We ran r2SCAN+D3(BJ) on C16H11IO [#1] (at 1 gigapascals) and found that its maximum first-shell bond length around carbon is 1.498 Å and its relative volume change is -8.465 %.